crystal  system  theory  remark  binding energy of an extra oxygen atom to the host lattice [eV]
pyrochlore Lu2O7Ru2  native O interstitial (O_i)  r²SCAN  may include the filling of a band  -1.69